First-principles data

crystal & functional & remark & Allen-Feldman thermal conductivity at 300 K [W/(m K)] & thermal diffusivity at 300 K [mm²/s] \\
\hline
a-GeTe9 & r2SCAN+rVV10 & a learned potential made the glass; this method failed its lab check; its conductivities tend to be low & 0.132 & 0.118 \\
amorphous Ge47In19Se34 & r2SCAN+rVV10 & a learned potential made the glass; this method failed its lab check; its conductivities tend to be low & 0.238 & 0.155 \\
a-Te-Ge-Sb-As (14 at.% Ge, 14 at.% Sb and 8 at.% As, balance Te) & r2SCAN+rVV10 & a learned potential made the glass; this method failed its lab check; its conductivities tend to be low & 0.145 & 0.123 \\
amorphous Si oxynitride with 75% N & r2SCAN+rVV10 & a learned potential made the glass; this method failed its lab check; its conductivities tend to be low & 1.30 & 0.648 \\